Simulation summary

| compound | symmetry | theory | remark | result |
|---|---|---|---|---|
| iron(II) bromide | P-3m1 | BLYP | it relaxed far from the starting structure | unit cell volume 139.6 Å³; number of formula units Z 1; volume per atom 46.52 Å³ |
| CaRhBN | P4/nmm | DFT-r2SCAN | - | unit cell volume (8 atoms) 103.7 Å³ |
| In2GaAlO6 | Cm | DFT-PBEsol | - | unit cell volume 225.0 Å³; number of formula units Z 2 |
| WMo | Cmmm | DFT-r2SCAN | - | volume of the unit cell (4 atoms) 63.11 Å³ |
| SiGe3O8 | P-4m2 | DFT-PBEsol | - | cell volume V (12 atoms) 238.1 Å³; volume per atom 19.84 Å³ |
| Mn3As | P6322 | DFT-r2SCAN | not the ground state; doubtful | conventional cell volume 150.9 Å³; number of atoms in the cell 8 |
| Na2CdSnBr6 | R3 | DFT-PBEsol | - | volume of the conventional unit cell (hexagonal axes, Z = 3) 906.4 Å³ |
| Au2CuSbSe4 | I-42m | MACE-MPA-0 (machine-learned potential) | - | volume of the unit cell 423.3 Å³; number of formula units Z 2 |